compound  symmetry  case  method  remark  result
MgSc2SnO6  R3  -  DFT (r2SCAN)  signs depend on the cell's orientation  bare electronic contribution to r33 0.94 pm/V; bare electronic contribution to r22 -0.09 pm/V; bare electronic contribution to r11 -0.41 pm/V; bare electronic contribution to r13 -0.31 pm/V; bare electronic contribution to r51 -0.33 pm/V; bare electronic contribution to r41 0.00 pm/V
Rb3HgGe2Br9  P-3m1  -  r2SCAN+rVV10  -  Ge 4p PDOS per atom integrated over occupied states 1.7; Br 4p PDOS per atom integrated over occupied states 5.5; DOS-weighted average of E − E_VBM over occupied Br 4p states -2.62 eV
CsCuO2  Cmcm  absolute temperature 300 K  DFT (r2SCAN)  -  median speed of the phonons responsible for heat conduction along the hardest heat-flow direction 1.1 km s⁻¹; median lifetime of heat-carrying phonons along the direction of lowest thermal conductivity 11 ps
Cr2MnGe  Ama2  -  DFT (r2SCAN)  -  total magnetic moment per atom 0.70 μB/atom
Sr2SeBr2  R-3m  -  r2SCAN+rVV10  -  electric field gradient Vzz at Br -1.89 ×10²¹ V/m²; Br-site field-gradient asymmetry parameter 0.00; magnitude of e²qQ/h at the Br site 14.1 MHz; max. NQR freq. (Br) 7.06 MHz
Li3BS3  Pnma  at 600 K  DFT (r2SCAN)  -  median mean free path (MFP) of heat-conducting phonons 12 nm; median vg of heat-carrying phonons 2.5 km s⁻¹; median relaxation time of heat-carrying phonons 4.5 ps
MgGaAlSeSTe2  P1  (010) biaxial strain, ε∥ = +1.5%, ε⊥ = 0  DFT (PBEsol)  -  calculated smallest direct gap 1.857 eV
gamma-MnP4  -  -  DFT (r2SCAN)  -  thermal expansion contribution to the band gap temperature coefficient at 300 K -0.01 meV/K; lattice expansion contribution to the zero-point renormalization of the band gap -3 meV; thermal expansion contribution to the band gap renormalization at 300 K (including zero-point expansion) -4 meV
film of monoclinic NbSb2(20-1) on cubic Ag(100)  -  -  r2SCAN+rVV10  -  work of separation per unit area 1.59 J/m²; shortest nearest-neighbor distance across the interface 2.66 Å; contact potential difference (CPD) 0.55 eV
T′-La2CuO4  -  -  DFT (r2SCAN)  -  root-mean-square displacement of La along one axis at 0 K 0.031 Å; root-mean-square displacement of Cu along one axis at 0 K 0.040 Å; root-mean-square displacement of O along one axis at 0 K 0.059 Å
ScMo2Re2C4  P-3m1  (01-11) surface  DFT (r2SCAN)  -  specific surface energy 2.71 J/m²
Ti3Ni4Bi2Sb2  I-42m  -  DFT (r2SCAN)  -  powder d_eff 89.4 pm/V; max. d_SHG (all polarizations parallel) 122 pm/V; Miller δ 0.010 pm/V
Cd2Zn2Te3Se  C2  -  DFT (r2SCAN)  -  powder d_eff 44.0 pm/V; max. d_SHG (all polarizations parallel) 63.1 pm/V; Miller δ 0.163 pm/V
ScNb3Fe8  R3m  -  DFT (r2SCAN)  -  mean net atomic charge of Sc from Bader analysis 1.49 e; mean net atomic charge of Nb from Bader analysis 0.78 e; mean net atomic charge of Fe from Bader analysis -0.48 e
Sc2MoOs3  P-3m1  -  HSE06, intrinsic part, bands filled at 300 K  -  intrinsic spin Hall conductivity calculated with HSE06 31 ħ/e S/cm; HSE06 spin Hall conductivity with spin polarization parallel to the spin current 3 ħ/e S/cm
Mg2InSbO6  R3  electrons  r2SCAN+SOC  -  absolute Seebeck coefficient S(T = 600 K) at doping level N = 1e+18 cm⁻³ -442 μV K⁻¹; absolute Seebeck coefficient S(T = 600 K) at doping level N = 1e+19 cm⁻³ -249 μV K⁻¹; absolute Seebeck coefficient S(T = 600 K) at doping level N = 1e+20 cm⁻³ -91 μV K⁻¹
scheelite-type SrMoO4  -  interstitial strontium, at the allowed chemical potentials that minimize its formation energy  r2SCAN with HSE06 band edges  further charges may be stable  defect formation energy ΔHD,q (q = +2, EF = EV) -3.48 eV; defect formation energy ΔHD,q (q = +1, EF = EV) 0.14 eV; defect formation energy ΔHD,q (q = 0, EF = EV) 4.46 eV
Pt5Ge2  P4/mmm  -  DFT (r2SCAN)  -  worst-axis ρ0λ 53.2 ×10⁻¹⁶ Ω m²
NaSi  C2/c  absolute temperature 300 K  DFT (r2SCAN)  -  frequency at 50% cumulative lattice thermal conductivity for 100 nm grains 42 1/cm; frequency at 90% cumulative lattice thermal conductivity for 100 nm grains 136 1/cm
In8PAs3Sb4  Pm  neutral arsenic-site vacancy (site 3 of 3), 32-site supercell  hybrid DFT (HSE06)  -  calculated occupied-unoccupied gap 0.000 eV
CsPbInF6  Imma  -  r2SCAN shifted to the HSE06 gap  -  photon energy at which the direct absorption coefficient reaches 1 μm⁻¹ 5.84 eV; calculated absorption onset energy minus bandgap 0.77 eV; photon energy at which the direct absorption coefficient reaches 10 μm⁻¹ 6.13 eV; α_dir(589 nm) 0.00 per μm; ideal solar cell efficiency η (thickness L = 0.5 μm, direct absorption) 0.0 %
Co2Pd2Ni3  R3m  (11-20) surface, 6.4 Å thick film  DFT (r2SCAN)  -  avg. NN distance rNN 2.404 Å; vertical distance between the film's topmost and bottommost nuclei 5.606 Å; minimum distance between any two atoms 2.263 Å
RaTiF6  R-3m  -  DFT (r2SCAN)  -  in-plane (ab) hole effective mass 2.7 mₑ; c-axis hole effective mass 10 mₑ
orthorhombic perovskite CaHfS3  -  absolute temperature 300 K  DFT (r2SCAN)  -  phonon thermal conductivity (κph) 2.4 W m-1 K-1; isotopically pure κph 2.4 W m-1 K-1; lattice thermal conductivity of a polycrystal with 100 nm grains 1.7 W m-1 K-1; lattice heat diffusivity 1.4 mm²/s; ρc_v 1.74 MJ/(m³ K); heat-capacity-weighted anharmonic phonon linewidth as a percentage of frequency 2.6